LaGaIrO6 in P-31c (at 600 K) was studied in r2SCAN meta-GGA, where its force from third-order IFCs as % of that from second-order IFCs at classical thermal displacements equals 21, its four-phonon scattering as a percentage of all scattering of heat-carrying phonons equals 10 and its wave-like tunneling share of κ_L in percent equals 23.
Within r2SCAN meta-GGA, ferroelectric LiNbO3 in R3c (on the r2SCAN+rVV10 structure) is found to have a high-frequency dielectric constant of 4.94. In the lab, it shows an electronic permittivity of 4.5 (single crystal, at 1060 nm, square of refractive index at 1.06 um).
LiMgGaF6 in P42nm was studied in r2SCAN meta-GGA, where its abs(C_Q) for Mg equals 2.57 MHz, its maximum magnesium nuclear quadrupole resonance (NQR) frequency equals 0.759 MHz, its electric field gradient V_zz at Ga equals -1.64 ×10²¹ V/m², its η of the EFG at Ga equals 0.92, its abs(C_Q) for Ga equals 6.80 MHz and its maximum gallium nuclear quadrupole resonance (NQR) frequency equals 3.85 MHz.
Within r2SCAN meta-GGA, Au2GaSb in R3m is found to have an electric field gradient V_zz at Ga of 3.13 ×10²¹ V/m², a η of the EFG at Ga of 0.00, an abs(C_Q) for Ga of 13.0 MHz, a maximum gallium nuclear quadrupole resonance (NQR) frequency of 6.48 MHz, an electric field gradient V_zz at Sb of -2.39 ×10²¹ V/m² and a η of the EFG at Sb of 0.00.
Within r2SCAN+rVV10, BaSnOS in Pbcm is found to have an electron effective mass of 1.30 mₑ.
AgGaAl4 in P21/m was studied in r2SCAN meta-GGA, where its g(E_F) equals 0.36 per eV per atom.
Within r2SCAN+rVV10, wurtz-stannite Cu2MgSiSe4 is found to have a maximum acousto-optic figure of merit M_2 for longitudinal waves of 6.85 10⁻¹⁵ s³/kg, a Brillouin figure (n⁷p²/ρv)_max of 139 10⁻⁹ m² s/kg, a pressure derivative of the average refractive index (dn/dP) of -0.32 10⁻³ per GPa and a largest stress-optical coefficient of 26.67 per TPa.
the perovskite calcium ruthenium trioxide (010) surface was studied in r2SCAN meta-GGA, where its E_surf equals 1.41 J/m2.
Within r2SCAN meta-GGA, HfRhIrIn in I-4m2 is found to have a calculated band gap with SOC of 0.00 eV.
Within r2SCAN meta-GGA, Pt3O4 (triplatinum tetroxide) in Pm-3n is found to have a closest Pt–O contact distance of 1.98 Å.
Within a fit to the RPA's screening (on r2SCAN's bands), KAgTe in P4/nmm is found to have a screening parameter of 1.17 Å⁻¹.
Within r2SCAN meta-GGA, Rh2SnSi in Pmmn is found to have a number of 3p electrons per silicon atom in filled states of 2.5 and an occupied Si 3p band center relative to the Fermi level of -4.44 eV.
Within r2SCAN+rVV10, BaIn2As2 in P2/m is found to have a Ba root mean square displacement (1D RMSD) at 0 K of 0.041 Å, an In root mean square displacement (1D RMSD) at 0 K of 0.041 Å and an As root mean square displacement (1D RMSD) at 0 K of 0.043 Å.
C10H11N3O3 in Cc was studied in r2SCAN+rVV10, where its hole effective mass along [010] equals 1.0 mₑ and its hole effective mass along the a axis equals 5.0 mₑ.
Within r2SCAN+U, MgVO3 in Cmcm is found to have a calculated minimum direct band gap of 2.53 eV.
Within r2SCAN + spin-orbit coupling, electrons in LaZnSbO in P4/nmm (remark: The undoped crystal's own electrons and holes change the coefficient by 10 μV/K or more up to 10¹⁹ per cm³ at 300 K, up to 10¹⁹ at 600 K and up to 10²⁰ at 900 K, and the second set's often at heavier doping and lower temperature too. Those values hang on the gap, and on giving electrons and holes the same relaxation time. r2SCAN can close a real gap. HSE06 gives these bands a gap of 0.36 eV) is found to have a S (600 K, doping 1e+18 cm⁻³) of -51 μV K⁻¹, a S (600 K, doping 1e+19 cm⁻³) of -83 μV K⁻¹ and a S (600 K, doping 1e+20 cm⁻³) of -76 μV K⁻¹.
CaPd6Au2 in P42/mnm was studied in r2SCAN meta-GGA, where its interband contribution to ε_2 at 0.5 eV equals 84, its interband contribution to ε_2 at 0.75 eV equals 45, its interband contribution to ε_2 at 1 eV equals 35, its interband contribution to ε_2 at 1.25 eV equals 26, its interband contribution to ε_2 at 1.5 eV equals 22 and its interband contribution to ε_2 at 2 eV equals 16.
Within r2SCAN+rVV10, SrPd2Bi2 in P4/nmm is found to have an average volume per atom of 25.2 A^3/atom.
Hf3ZrPd2 in P4mm was studied in HSE03, where its average volume per atom equals 19.6 A^3/atom.
Within r2SCAN + spin-orbit coupling, Hf2Mn2Ga in P4/mbm is found to have a spin magnetisation of 0.71 T.
CH6CaN2O10Re2 in P-1 was studied in r2SCAN+rVV10, where its second-order elastic constant C45 equals -2.3 GPa, its second-order elastic constant C46 equals -0.7 GPa and its second-order elastic constant C56 equals -1.9 GPa.
Within rev-vdW-DF2, RuS2 in P63/mmc is found to have an electronic density of states near the Fermi level (within about 0.2 eV) of 0.947 states/eV per atom, a G_VRH of 22.34 GPa, an isotropic Young's modulus in the Voigt–Reuss–Hill (VRH) scheme of 59.12 GPa, a relative energy (pyrite phase = 0) of 467.5 meV/atom and a Hill-averaged Poisson ratio of 0.323.
C14H28N2O8 in P-1 was studied in r2SCAN+rVV10, where its ΔE_hull equals 112 meV/atom, its cohesive energy equals 4.43 eV per atom and its D_calc equals 1.47 g/cm^3.
Within r2SCAN meta-GGA, Ni and Si on each other's sites in CaNi2Si in P63/mmc (charge: 0) is found to have a swap energy ΔE_swap for two nearby atoms of 1.53 eV.
ThIr3B in Pm-3m was studied in r2SCAN meta-GGA, where its net magnetic moment μ equals 0.00 Bohr magnetons per atom.
Within r2SCAN+U, Li6FeCl8 in I4/mmm is found to have a ΔE_hull of 2 meV/atom and a D_calc of 2.35 g/cm^3.
Within r2SCAN+rVV10, MgCd5P2Cl6 in P-3m1 is found to have a m_h (∥ ab) of 13 mₑ.
Within r2SCAN meta-GGA, Y3Pd4Zn4 in Immm is found to have an incompressibility of 102 GPa.
WMoTe2Se2 in P-6m2 was studied in r2SCAN+rVV10 (remark: without LO-TO splitting), where its highest optical phonon frequency at Γ equals 297 cm^-1.
Within r2SCAN with HSE06 band edges, the point defect Pm_{Ti} in TiGeO4 in P21/c (in the growth that favours it most) (remark: further charges may be stable) is found to have a defect formation energy at mid-gap of 3.23 eV.
Within DFT (PBEsol), the Ti5In (10-10) surface in P-62m (8.7 Å film) is found to have an electronic density of states near the Fermi level (within about 0.2 eV) of 1.754 states/eV per atom.
Within r2SCAN meta-GGA, perovskite lanthanum lutetium oxide is found to have an E_form of -3.78 eV per atom.